Crystal & Symmetry & Method & Calculated band gap [eV] \\
\hline
Li$_{2}$CaBr$_{4}$ & C2/m & r2SCAN+rVV10 & 5.33 \\